Simulation summary

r²SCAN+rVV10 gives Cs2HfS6Sc2 in No. 12 a hole mass (along a) of 0.47 m_e, a hole mass (along b) of 0.49 m_e and a hole mass (normal to the ab plane) of 44 m_e.